Formula & Space group & Case & lab value & Functional & Result \\
\hline
HfMn4Ga & F-43m & - & - & r2SCAN & interband ε$_{2}$ at 0.5 eV 82; interband ε$_{2}$ at 0.75 eV 56; interband ε$_{2}$ at 1 eV 47; interband ε$_{2}$ at 1.25 eV 45; interband ε$_{2}$ at 1.5 eV 43; interband ε$_{2}$ at 2 eV 28 \\
CsKUF$_{6}$ & P312, #149 & - & - & r2SCAN+U shifted to the HSE06 gap & direct optical absorption onset E$_{onset}$ at 1 μm⁻¹ 6.49 eV; calculated excess of the optical onset over the energy gap 2.91 eV; direct optical absorption onset E$_{onset}$ at 10 μm⁻¹ 6.61 eV; α$_{direct}$ at λ = 589 nm 0.00 per μm; theoretical maximum power conversion efficiency of a 0.5 μm thick solar cell from direct absorption 0.0 % \\
Nb$_{3}$B$_{2}$S & P6$_{3}$/mmc, #194 & - & - & r2SCAN & (ρλ)_max (worst transport axis) 15.6 ×10⁻¹⁶ Ω m² \\
NaPrRuH$_{6}$ & F$\bar{4}$3m, #216 & - & - & r2SCAN+SOC & highest spin moment of any atom 1.846 Bohr magnetons; max. abs. orbital moment on a single atom 0.257 Bohr magnetons \\
indium antimonide & Cmc2$_{1}$, #36 & - & InSb (zincblende, F-43m): band gap 0.18 eV (298 K) & r2SCANh & calculated electronic band gap 0.38 eV \\
antiperovskite Dy$_{3}$AlC & - & conduction electrons & - & HSE06 & largest ratio of power factor to scattering time at room temperature 4.1 ×10¹⁰ W/(m K² s); largest ratio of power factor to scattering time at 600 K 14 ×10¹⁰ W/(m K² s); largest ratio of power factor to scattering time at 900 K 25 ×10¹⁰ W/(m K² s) \\
BaCu & P6$_{3}$/mmc, #194 & - & - & r2SCAN+rVV10 & stiffness matrix element C$_{11}$ 41.3 GPa; stiffness matrix element C$_{12}$ 14.5 GPa; stiffness matrix element C$_{13}$ 8.9 GPa; stiffness matrix element C$_{33}$ 26.3 GPa; stiffness matrix element C$_{44}$ 3.1 GPa \\
K3SiF7 & P4/mbm & electrons & - & r2SCAN+SOC & largest ratio of power factor to scattering time at room temperature 3.1 ×10¹⁰ W/(m K² s); largest ratio of power factor to scattering time at 600 K 8.7 ×10¹⁰ W/(m K² s); largest ratio of power factor to scattering time at 900 K 16 ×10¹⁰ W/(m K² s) \\